- Fe3CrO6 in C2/m, No. 12: r2SCAN+U unit-cell volume 437.6 Å³, number of formula units Z 4